{"formula": "inverse Heusler CoSiTi₂", "xc": "r²SCAN", "remark": "another spin order may be lower", "total magnetic moment per formula unit [μB]": 3.0}
{"formula": "Mn2Pd3Cu", "sg": "P4/mmm", "xc": "LDA (VWN)", "total magnetic moment per formula unit [μB]": 0.00}
{"formula": "Fe2Pd3Zn", "sg": "P4/mmm", "xc": "r²SCAN", "remark": "another spin order may be lower", "total magnetic moment per formula unit [μB]": 7.08}
{"formula": "KTl₂", "sg": "Imma, no. 74", "xc": "GGA-PBE", "total magnetic moment per formula unit [μB]": 0.00}
{"formula": "Co2IrNi3GeSi5", "sg": "Pmm2", "xc": "r²SCAN", "remark": "another spin order may be lower", "total magnetic moment per formula unit [μB]": 1.14}
{"formula": "filled skutterudite CeFe₄P₁₂", "sg": "Im3̄, no. 204", "xc": "MS2", "total magnetic moment per formula unit [μB]": 0.00}
{"formula": "FeRu", "sg": "Pm-3m", "xc": "GGA-PBEsol", "total magnetic moment per formula unit [μB]": 0.00}
{"formula": "FeKNaO₅P", "sg": "P2₁/m, no. 11", "xc": "r²SCAN", "total magnetic moment per formula unit [μB]": 0.00}
{"formula": "Cs3K3MnO4", "sg": "P63mc", "xc": "r²SCAN", "remark": "another spin order may be lower", "total magnetic moment per formula unit [μB]": 5.00}
{"formula": "FeMn₅Pt₄", "sg": "Amm2, no. 38", "xc": "r²SCAN", "remark": "another spin order may be lower", "total magnetic moment per formula unit [μB]": 24.01}
{"formula": "CoPtRh₂", "sg": "I4̄m2, no. 119", "xc": "MS0", "total magnetic moment per formula unit [μB]": 2.66}
{"formula": "GaGeNSr₂", "sg": "P2₁/m, no. 11", "xc": "r2SCAN+rVV10", "total magnetic moment per formula unit [μB]": 0.00}
{"formula": "Ca7ScAs2", "sg": "R-3m", "xc": "r²SCAN", "remark": "the magnetic order is undecided", "total magnetic moment per formula unit [μB]": 1.01}
{"formula": "Cu₂Ga₂SSe₃", "sg": "C2, no. 5", "xc": "r²SCAN", "total magnetic moment per formula unit [μB]": 0.00}
{"formula": "HfO₈V₂W", "sg": "Pmmm, no. 47", "xc": "GGA-PBE", "remark": "another spin order may be lower", "total magnetic moment per formula unit [μB]": 3.34}
{"formula": "CoMoSi", "sg": "Ama2, no. 40", "xc": "r²SCAN", "total magnetic moment per formula unit [μB]": 0.00}
{"formula": "NbO₆RuSr₂", "sg": "P4/mbm, no. 127", "xc": "GGA-PBE", "total magnetic moment per formula unit [μB]": 1.14}
{"formula": "B₅Hf₃Pb", "sg": "R3̄m, no. 166", "xc": "r²SCAN", "total magnetic moment per formula unit [μB]": 0.00}
{"formula": "Ni5Pt2", "sg": "C2/m", "xc": "r²SCAN", "total magnetic moment per formula unit [μB]": 4.70}
{"formula": "H₄RuSm", "sg": "Cmcm, no. 63", "xc": "HSE06+D3", "remark": "4f moments left out", "total magnetic moment per formula unit [μB]": 0.00}
{"formula": "MgNi₂O₃", "sg": "C2/m, no. 12", "xc": "vdW-DF-cx", "remark": "another spin order may be lower", "total magnetic moment per formula unit [μB]": 3.16}
{"formula": "Co₂CuNi", "sg": "P2₁/m, no. 11", "xc": "SOGGA", "remark": "another spin order may be lower", "total magnetic moment per formula unit [μB]": 3.70}
{"formula": "K4Mn15Se21", "sg": "C2/m", "xc": "r²SCAN", "remark": "the magnetic order is undecided", "total magnetic moment per formula unit [μB]": 67.00}
{"formula": "Fe₅Ge", "sg": "P3̄m1, no. 164", "xc": "r2SCAN+rVV10", "total magnetic moment per formula unit [μB]": 12.81}